Calculated properties

Calculations on Mg2Ag5Ga5 in C2/m, no. 12 with r2SCAN yield an energy above the ground-state hull of 60 meV per atom, an E_coh per atom of 2.69 eV per atom, a Fermi-level density of states of 0.32 per eV per atom, a Sommerfeld constant without mass enhancement of 9.0 mJ/(mol K²) and a ρ of 7.50 g/cc.
Calculations on LaFe2AsN in Cmcm with PBEsol+DMFT yield a Sommerfeld coefficient of 13.280 mJ/(mol K²).
Calculations on NiRu2Ir2 in C2/c, no. 15 with r2SCAN yield an energy above the ground-state hull of 62 meV per atom, an E_coh per atom of 6.28 eV per atom, a Fermi-level density of states of 1.05 per eV per atom, a Sommerfeld constant without mass enhancement of 12.30 mJ/(mol K²), a ρ of 16.14 g/cc and a formation energy E_f calculated with spin–orbit coupling (SOC) of 0.011 eV per atom.
With r2SCAN, we obtain for Ag2Au3In2 in C2/m, no. 12 an energy above the ground-state hull of 75 meV per atom, an E_coh per atom of 3.09 eV per atom, a Fermi-level density of states of 0.29 per eV per atom, a Sommerfeld constant without mass enhancement of 4.69 mJ/(mol K²), a ρ of 12.59 g/cc and a formation energy E_f calculated with spin–orbit coupling (SOC) of -0.114 eV per atom.
With PBEsol+DMFT, we obtain for MoPtGa in Cmmm, no. 65 a Sommerfeld coefficient of 4.083 mJ/(mol K²).
Calculations on NbFeIrAl in F-43m, no. 216 with PBEsol+DMFT yield a Sommerfeld coefficient of 42.00 mJ/(mol K²).
With r2SCAN, we obtain for La8Au2In in C2/m, no. 12 an energy above the ground-state hull of 97 meV per atom, an E_coh per atom of 4.09 eV per atom, a Fermi-level density of states of 1.06 per eV per atom, a Sommerfeld constant without mass enhancement of 27.5 mJ/(mol K²), a ρ of 7.35 g/cc and a formation energy E_f calculated with spin–orbit coupling (SOC) of -0.403 eV per atom.
Calculations on La3Nb2P2N4 in I4/mmm, no. 139 with r2SCAN yield an energy above the ground-state hull of 81 meV per atom, an E_coh per atom of 6.08 eV per atom, a Fermi-level density of states of 0.20 per eV per atom, a Sommerfeld constant without mass enhancement of 5.2 mJ/(mol K²) and a ρ of 6.25 g/cc.
With PBEsol+DMFT, we obtain for HfMo2N2 in Immm, no. 71 (fixed HfTi2N2 cell) a Sommerfeld coefficient of 5.595 mJ/(mol K²).
With r2SCAN, we obtain for YAg3Al2 in Cmcm, no. 63 an energy above the ground-state hull of 105 meV per atom, an E_coh per atom of 3.55 eV per atom, a Fermi-level density of states of 0.49 per eV per atom, a Sommerfeld constant without mass enhancement of 6.90 mJ/(mol K²) and a ρ of 6.67 g/cc.
With r2SCAN, we obtain for CaY4Si3O13 in P6_3, no. 173 a S_vib(50 K) of 21 J/(mol K), a S_vib(100 K) of 90 J/(mol K), a S_vib(200 K) of 244 J/(mol K), a S_vib(298 K) of 376 J/(mol K), a S_vib(600 K) of 674 J/(mol K) and a S_vib(1000 K) of 924 J/(mol K).
Calculations on VCoNi2 in P4/mmm, no. 123 with r2SCAN yield an energy above the ground-state hull of 49 meV per atom, an E_coh per atom of 4.80 eV per atom, a Fermi-level density of states of 0.60 per eV per atom, a Sommerfeld constant without mass enhancement of 5.60 mJ/(mol K²) and a ρ of 8.68 g/cc.
With r2SCAN+rVV10, we obtain for Au2SbF8 in C2/m a S_vib(50 K) of 53 J/(mol K), a S_vib(100 K) of 125 J/(mol K), a S_vib(200 K) of 242 J/(mol K), a S_vib(298 K) of 328 J/(mol K), a S_vib(600 K) of 502 J/(mol K) and a S_vib(1000 K) of 637 J/(mol K).
With r2SCAN+rVV10, we obtain for melt-quenched amorphous Zr/Ge-doped SnO2 (14 cation % Zr and 6 cation % Ge) (remark: a learned potential made the glass) a phonon entropy Sph (T = 300 K) of 2.32 k_B per atom and a zero-point energy of 69.6 meV per atom.
With r2SCAN+rVV10, we obtain for Sr5In4Bi5 in P4nc an energy above the ground-state hull of 33 meV per atom, an E_coh per atom of 3.11 eV per atom, a Fermi-level density of states of 0.63 per eV per atom, a Sommerfeld constant without mass enhancement of 20.7 mJ/(mol K²), a ρ of 6.93 g/cc and a formation energy E_f calculated with spin–orbit coupling (SOC) of -0.757 eV per atom.
With r2SCAN, harmonic, at constant volume, we obtain for La3AgGeS7 in P6_3, no. 173 (element: Ag) a harmonic heat capacity CV at 298 K (r2SCAN) of 276 J/(mol K).
Calculations on Rh3Sn2Ge in Cmcm, no. 63 with r2SCAN yield an energy above the ground-state hull of 16 meV per atom, an E_coh per atom of 4.97 eV per atom, a Fermi-level density of states of 0.36 per eV per atom, a Sommerfeld constant without mass enhancement of 5.04 mJ/(mol K²), a ρ of 9.67 g/cc and a formation energy E_f calculated with spin–orbit coupling (SOC) of -0.510 eV per atom.
With r2SCAN, harmonic, at constant volume, we obtain for Zn3BeS4 in I-42m, no. 121 a harmonic heat capacity CV at 298 K (r2SCAN) of 172.0 J/(mol K).
With r2SCAN, we obtain for AlVMoO7 in Pnma, no. 62 a CV at 50 K of 25 J/(mol K), a CV at 100 K of 69 J/(mol K), a CV at 200 K of 136 J/(mol K), a CV at 298 K of 174 J/(mol K), a CV at 600 K of 222 J/(mol K) and a CV at 1000 K of 238 J/(mol K).
With r2SCAN, we obtain for YAuSnS3 in Pnma a S_vib(50 K) of 36.6 J/(mol K), a S_vib(100 K) of 87.6 J/(mol K), a S_vib(200 K) of 165.6 J/(mol K), a S_vib(298 K) of 219.6 J/(mol K), a S_vib(600 K) of 320.4 J/(mol K) and a S_vib(1000 K) of 396.0 J/(mol K).
With r2SCAN, we obtain for Mg3Ta2O8 in Cmce a CV at 50 K of 31 J/(mol K), a CV at 100 K of 90 J/(mol K), a CV at 200 K of 187 J/(mol K), a CV at 298 K of 239 J/(mol K), a CV at 600 K of 296 J/(mol K) and a CV at 1000 K of 313 J/(mol K).
Calculations on CuBSe2 in Pna21 with r2SCAN yield a CV at 50 K of 20.8 J/(mol K), a CV at 100 K of 48.4 J/(mol K), a CV at 200 K of 74.0 J/(mol K), a CV at 298 K of 84.8 J/(mol K), a CV at 600 K of 95.2 J/(mol K) and a CV at 1000 K of 98.0 J/(mol K).
Calculations on HfTiZn in P4/nmm, no. 129 with r2SCAN yield an energy above the ground-state hull of 9 meV per atom, an E_coh per atom of 4.35 eV per atom, a Fermi-level density of states of 0.88 per eV per atom, a Sommerfeld constant without mass enhancement of 6.18 mJ/(mol K²), a ρ of 9.08 g/cc and a formation energy E_f calculated with spin–orbit coupling (SOC) of -0.183 eV per atom.
Calculations on Ti3Ru2PtFe3Al3 in Imm2 with PBEsol+DMFT yield a Sommerfeld coefficient of 28.27 mJ/(mol K²).
With a learned potential, harmonic, on a structure that the potential relaxed and DFT didn't, we obtain for Sc3S4 in I4/mmm a first phononic band gap edge ratio from a machine-learned interatomic potential (upper/lower, 1 when there is no gap) of 1, a zero-point vibrational energy (ZPVE) from a machine-learning interatomic potential of 43.9 meV per atom and a vibrational entropy at 298 K by a learned potential of 174.3 J/(mol K).
Calculations on ordered Cr2Ga0.5Al0.5 in P4/mmm, no. 123 with r2SCAN yield an E_coh per atom of 3.51 eV per atom, a Fermi-level density of states of 0.17 per eV per atom, a Sommerfeld constant without mass enhancement of 1.20 mJ/(mol K²) and a ρ of 6.29 g/cc.
With PBEsol+DMFT, we obtain for NbCo2Pt in P4/mmm (on the lattice of VCo2Pt) a Sommerfeld coefficient of 14.932 mJ/(mol K²).
Calculations on La5Mo4O16 in P1, no. 1 with r2SCAN+U yield a CV at 50 K of 92 J/(mol K), a CV at 100 K of 222 J/(mol K), a CV at 200 K of 405 J/(mol K), a CV at 298 K of 495 J/(mol K), a CV at 600 K of 585 J/(mol K) and a CV at 1000 K of 610 J/(mol K).
Calculations on aluminium diboride (AlB2) in P6/mmm, no. 191 with first-order quasi-harmonic phonons in HSE06 (with r2SCAN's k-mesh correction) yield an average linear thermal expansion coefficient at 300 K (HSE06) of 9.4 ×10⁻⁶ K⁻¹, a mean linear thermal expansion coefficient from 300 to 1000 K calculated with HSE06 of 11.9 ×10⁻⁶ K⁻¹, a thermodynamic Grüneisen parameter at 300 K calculated with the HSE06 hybrid functional of 1.676, an isochoric temperature derivative of pressure at 300 K from the HSE06 hybrid functional of 5.16 MPa/K, a HSE06 bulk modulus (Reuss average) at 300 K of 181.0 GPa and an isobaric molar heat capacity at 300 K using the HSE06 hybrid functional of 48.3 J/(mol K). In the lab, it shows a bulk modulus of 170 GPa and a heat capacity of 43.64 J/(mol K) (AlB2 type).
With r2SCAN, we obtain for Mn2Ru in Fd-3m, no. 227 an energy above the ground-state hull of 294 meV per atom, an E_coh per atom of 4.10 eV per atom, a Fermi-level density of states of 1.08 per eV per atom, a Sommerfeld constant without mass enhancement of 7.62 mJ/(mol K²) and a ρ of 8.83 g/cc.
Calculations on tellurium(IV) oxide (TeO2) in P2_1/c, no. 14 with a learned potential, harmonic, on a structure that the potential relaxed and DFT didn't yield a zero-point vibrational energy (ZPVE) from a machine-learning interatomic potential of 63.3 meV per atom and a vibrational entropy at 298 K by a learned potential of 68.1 J/(mol K). In the lab, TeO2 (P41212) shows a standard entropy of 16.99 cal/(mol K) (298 K).
Calculations on La4AsP2 in Cmcm, no. 63 with r2SCAN+rVV10 yield an energy above the ground-state hull of 31 meV per atom, an E_coh per atom of 5.41 eV per atom, a Fermi-level density of states of 0.50 per eV per atom, a Sommerfeld constant without mass enhancement of 8.26 mJ/(mol K²) and a ρ of 5.60 g/cc.